Pd2SnBi (#59) by r2SCAN => cell volume (Z = 2) 170.6 Å³
SrAu2Sn2 (P4/nmm) by PBEsol => cell volume (Z = 2) 245.6 Å³, volume per atom 24.56 Å³
Er3NiGaS7 (#173) by r²SCAN+rVV10 => cell volume (24 atoms) 469.2 Å³
CrP (chromium phosphide) (#194) by LDA => cell volume (4 atoms) 46.72 Å³